Simulation summary

FrK2YbP2O8 (P-3m1, No. 164) was studied in DFT-r2SCAN, where its main component V_zz of the EFG tensor at P equals -2.48 ×10²¹ V/m² and its asymmetry parameter of the electric field gradient at P equals 0.00.

RuGaFeO6 (P-31c, No. 163) was studied in r2SCAN+U, where its main component V_zz of the EFG tensor at Ru equals 6.97 ×10²¹ V/m², its asymmetry parameter of the electric field gradient at Ru equals 0.00, its magnitude of e²qQ/h at the Ru site equals 77.5 MHz, its highest Ru NQR frequency equals 23.2 MHz, its main component V_zz of the EFG tensor at O equals -4.04 ×10²¹ V/m² and its asymmetry parameter of the electric field gradient at O equals 0.86.

Within r2SCAN+rVV10, SiBCNH3Cl5 (P21/m, No. 11) is found to have a main component V_zz of the EFG tensor at C of 3.96 ×10²¹ V/m², an asymmetry parameter of the electric field gradient at C of 0.04, a main component V_zz of the EFG tensor at N of -5.25 ×10²¹ V/m², an asymmetry parameter of the electric field gradient at N of 0.82, a magnitude of e²qQ/h at the N site of 2.59 MHz and a highest N NQR frequency of 2.48 MHz.

SnTiS2 (P3m1, No. 156) was studied in r2SCAN+rVV10, where its main component V_zz of the EFG tensor at Ti equals -2.57 ×10²¹ V/m², its asymmetry parameter of the electric field gradient at Ti equals 0.00, its magnitude of e²qQ/h at the Ti site equals 15.4 MHz, its highest Ti NQR frequency equals 3.29 MHz, its main component V_zz of the EFG tensor at Sn equals 17.3 ×10²¹ V/m² and its asymmetry parameter of the electric field gradient at Sn equals 0.00.

Bi2SnSr2 (P4/mbm, No. 127) was studied in r2SCAN+rVV10, where its main component V_zz of the EFG tensor at Bi equals -68.7 ×10²¹ V/m², its asymmetry parameter of the electric field gradient at Bi equals 0.43, its magnitude of e²qQ/h at the Bi site equals 701 MHz and its highest Bi NQR frequency equals 115 MHz.

Within DFT-r2SCAN, Pd3BaAsP (Cmcm, No. 63) is found to have a main component V_zz of the EFG tensor at Ba of -1.16 ×10²¹ V/m², an asymmetry parameter of the electric field gradient at Ba of 0.18, a magnitude of e²qQ/h at the Ba site of 6.63 MHz, a highest Ba NQR frequency of 3.33 MHz, a main component V_zz of the EFG tensor at As of -17.5 ×10²¹ V/m² and an asymmetry parameter of the electric field gradient at As of 0.56.

Within DFT-r2SCAN, Au8Ag2Sc (C2/m, No. 12) is found to have a main component V_zz of the EFG tensor at Sc of 0.48 ×10²¹ V/m², an asymmetry parameter of the electric field gradient at Sc of 0.55, a magnitude of e²qQ/h at the Sc site of 2.54 MHz, a highest Sc NQR frequency of 0.528 MHz, a main component V_zz of the EFG tensor at Ag of -1.31 ×10²¹ V/m² and an asymmetry parameter of the electric field gradient at Ag of 0.29.

Au5CuSc6 (Cmmm, No. 65) was studied in DFT-r2SCAN, where its main component V_zz of the EFG tensor at Cu equals 0.74 ×10²¹ V/m², its asymmetry parameter of the electric field gradient at Cu equals 0.02, its magnitude of e²qQ/h at the Cu site equals 3.95 MHz and its highest Cu NQR frequency equals 1.97 MHz.

MnMo4 (I4/m, No. 87) was studied in DFT-r2SCAN, where its main component V_zz of the EFG tensor at Mo equals 1.55 ×10²¹ V/m², its asymmetry parameter of the electric field gradient at Mo equals 0.04, its magnitude of e²qQ/h at the Mo site equals 0.824 MHz, its highest Mo NQR frequency equals 0.247 MHz, its main component V_zz of the EFG tensor at Mn equals -0.10 ×10²¹ V/m² and its asymmetry parameter of the electric field gradient at Mn equals 0.00.

RuK2ONBr5 (Pnma, No. 62) was studied in r2SCAN+rVV10, where its main component V_zz of the EFG tensor at N equals -2.85 ×10²¹ V/m², its asymmetry parameter of the electric field gradient at N equals 0.07, its magnitude of e²qQ/h at the N site equals 1.41 MHz and its highest N NQR frequency equals 1.08 MHz.

Within DFT-r2SCAN, Ga9MgSc2 (P4/mmm, No. 123) is found to have a main component V_zz of the EFG tensor at Mg of 0.28 ×10²¹ V/m², an asymmetry parameter of the electric field gradient at Mg of 0.00, a magnitude of e²qQ/h at the Mg site of 1.36 MHz and a highest Mg NQR frequency of 0.407 MHz.

SnCuPd4Sc2 (R-3m, No. 166) was studied in DFT-r2SCAN, where its main component V_zz of the EFG tensor at Sc equals 0.32 ×10²¹ V/m², its asymmetry parameter of the electric field gradient at Sc equals 0.00, its magnitude of e²qQ/h at the Sc site equals 1.72 MHz, its highest Sc NQR frequency equals 0.369 MHz, its main component V_zz of the EFG tensor at Cu equals -0.66 ×10²¹ V/m² and its asymmetry parameter of the electric field gradient at Cu equals 0.00.